At the r2SCAN level, monoclinic SrCuAu<sub>11</sub> in #12 shows an unscreened Drude plasma frequency ħω_p of 5.18 eV, a lowest bare plasma energy over all polarisations of 4.66 eV, a plasmonic FOM (−Re ε/Im ε) at 633 nm of 1.0, a solar absorptivity of the opaque material of 30 %, a T<sub>lum</sub> (film thickness 10 nm) of 39 % and a width of the energy range where the principal components of Re ε differ in sign of 0.00 eV. According to r2SCAN, hexagonal SrPdZn in #187 has an interband part of Im ε(ω) at a photon energy of 3 eV of 6.5 and an interband part of Im ε(ω) at a photon energy of 5 eV of 2.4. At the r2SCAN level, Tb2O2S in P-3m1 (at 300 K) shows a lattice thermal conductivity κ<sub>L</sub> of an individual 100 nm crystallite along the a axis of 11 W m⁻¹ K⁻¹, a single-grain lattice thermal conductivity κ<sub>l</sub> (b axis, 100 nm grain) of 11 W m⁻¹ K⁻¹ and a c-axis lattice thermal conductivity of a single 100 nm grain of 5.1 W m⁻¹ K⁻¹. At the r²SCAN+U level, Rb2KCo2F7 in Imm2 shows a volume per atom of 15 Å³/atom. At the r2SCAN level, orthorhombic Ba<sub>3</sub>Ag<sub>11</sub> in #71 shows an E<sub>f</sub> of -0.2 eV/atom. At the r2SCAN level, Y3Sc3IrTe2 in P-62m shows a mean atoms-in-molecules (AIM) charge on Y of 1.33 e, a mean atoms-in-molecules (AIM) charge on Sc of 1.19 e, a mean atoms-in-molecules (AIM) charge on Ir of -3.86 e and a mean atoms-in-molecules (AIM) charge on Te of -1.86 e. According to r2SCAN, rhombohedral MgZn<sub>3</sub>(CO<sub>3</sub>)<sub>4</sub> in #148 (temperature: 300 K) has a phonon frequency below which 50% of the heat is carried for a grain size of 100 nm of 94 cm-1 and a phonon frequency below which 90% of the heat is carried for a grain size of 100 nm of 249 cm-1. According to PET-OMat-S (machine-learned potential), tetragonal HfGe<sub>2</sub>SiO<sub>8</sub> in #119 has a wavenumber of the lowest-lying optical phonon at the Brillouin zone centre (negative if imaginary) of 83.19 cm-1. At the r²SCAN with HSE06 band edges level, La on In's site in LaInS3 in Pnma (in the growth that favours it most) shows a charge-state +2 formation energy (E<sub>F</sub> at the VB maximum) of 0.73 eV, a charge-state +1 formation energy (E<sub>F</sub> at the VB maximum) of 0.76 eV and a charge-state 0 formation energy (E<sub>F</sub> at the VB maximum) of 1.01 eV. According to r²SCAN+U+rVV10, tetragonal K<sub>4</sub>W<sub>2</sub>OCl<sub>10</sub> in #139 has an occupation n_3p per Cl atom of 5.5 and a band center ε_3p − E<sub>VBM</sub> of occupied Cl states of -2.95 eV. At the r2SCAN level, NiPd2Sn4 in C2/m shows a Fermi-level density of states of 0.40 per eV per atom. According to r²SCAN+rVV10, monoclinic C<sub>11</sub>H<sub>21</sub>N<sub>3</sub> in #9 has a calculated energy band gap of 3.6 eV.